{"compound": "GdZr2F11", "space_group": "Ibam", "method": "r2SCAN", "absolute value of eQV_zz/h at the zirconium nucleus [MHz]": 27.3, "maximum zirconium nuclear quadrupole resonance (NQR) frequency [MHz]": 8.13}
{"compound": "ScTaPt6", "space_group": "P4/mmm", "method": "r2SCAN", "Sc 3d contribution to N(E_F) in states per eV per Sc atom": 0.028, "Ta 5d contribution to N(E_F) in states per eV per Ta atom": 0.34, "Pt 5d contribution to N(E_F) in states per eV per Pt atom": 0.040}